{"formula": "orthorhombic Ag2ZnAlF7 (silver zinc aluminum fluoride)", "sg": "Imma", "case": "(011)-oriented surface, top layer F, then F and 2 F, from the bulk band edges", "xc": "r2SCAN", "surface ionization potential (IP) [eV]": 7.8}